Calculated properties

crystal, symmetry, theory, result
KMoCl6, R-3, DFT (LDA), "conventional cell volume (hexagonal axes, Z = 3) 600.9 Å³"
CdMn₅Sb₃, "P4/nmm, no. 129", DFT (r2SCAN), conventional cell volume 360.9 Å³; number of atoms in the cell 18
CuPd₂V, "F222, no. 22", DFT-PBEsol, conventional cell volume (16 atoms) 213.6 Å³
C₂N₃Nb₄Zr, "R3m, no. 160", DFT-PBEsol, "conventional cell volume (hexagonal axes, 30 atoms) 329.8 Å³; volume per atom 10.99 Å³"
Sc3AlN4, P63mc, DFT (r2SCAN), conventional cell volume (16 atoms) 182.9 Å³
Au₂Pd, "I4/mmm, no. 139", DFT (LDA), conventional cell volume (6 atoms) 94.24 Å³
Cs₂Na₂SeTe, "P4mm, no. 99", PET-OMat-S (machine-learned potential), conventional cell volume 229.0 Å³; number of formula units Z 1
La8NiAl2, C2/m, DFT (r2SCAN), conventional cell volume (22 atoms) 660.4 Å³